1. Ba3In(BO3)3 [R-3], at 300 K: DFT-r2SCAN cubic forces at classical thermal displacements percent of harmonic 14, four phonon percent of heat carrying phonons scattering 6, tunnelling percent of conductivity 13
2. ordered Mg$_{0.5}$Zn$_{0.5}$Te [Pmn2$_{1}$, #31], temp. 300 K: r2SCAN+rVV10 cubic forces at classical thermal displacements percent of harmonic 23, four phonon percent of heat carrying phonons scattering 19, tunnelling percent of conductivity 1
3. ZnMn3Cr8S16 [R3m], at 300 K: DFT-r2SCAN cubic forces at classical thermal displacements percent of harmonic 17, four phonon percent of heat carrying phonons scattering 4, tunnelling percent of conductivity 3
4. MgSe2O5 [Pbcn], at 300 K: DFT-r2SCAN cubic forces at classical thermal displacements percent of harmonic 15, four phonon percent of heat carrying phonons scattering 11, tunnelling percent of conductivity 13
5. NiSi [Pmmn, #59], temp. 600 K: DFT-r2SCAN cubic forces at classical thermal displacements percent of harmonic 24, four phonon percent of heat carrying phonons scattering 14, tunnelling percent of conductivity 2
6. distorted infinite-layer FeCaO$_{2}$, temp. 600 K: r2SCAN+U cubic forces at classical thermal displacements percent of harmonic 25, four phonon percent of heat carrying phonons scattering 11, tunnelling percent of conductivity 15
7. cubic Ba2MnHfO6 [No. 225], T = 300 K: r2SCAN+U cubic forces at classical thermal displacements percent of harmonic 13, four phonon percent of heat carrying phonons scattering 3, tunnelling percent of conductivity 2
8. CuLa$_{3}$O$_{2}$S$_{3}$ [Pnma, #62], temp. 600 K: DFT-r2SCAN cubic forces at classical thermal displacements percent of harmonic 22, four phonon percent of heat carrying phonons scattering 13, tunnelling percent of conductivity 21
9. ScMg$_{2}$BiO$_{6}$ [R3, #146], temp. 300 K: DFT-r2SCAN cubic forces at classical thermal displacements percent of harmonic 15, four phonon percent of heat carrying phonons scattering 3, tunnelling percent of conductivity 3
10. ZrSc$_{2}$MnS$_{6}$ [R3, #146], temp. 600 K: DFT-r2SCAN cubic forces at classical thermal displacements percent of harmonic 27, four phonon percent of heat carrying phonons scattering 13, tunnelling percent of conductivity 28
11. RuAlSrO$_{6}$ [P312, #149], temp. 300 K: DFT-r2SCAN cubic forces at classical thermal displacements percent of harmonic 16, four phonon percent of heat carrying phonons scattering 6, tunnelling percent of conductivity 8
12. MgCd4Te5 [I-4m2], at 300 K: r2SCAN+rVV10 cubic forces at classical thermal displacements percent of harmonic 24, four phonon percent of heat carrying phonons scattering 32, tunnelling percent of conductivity 3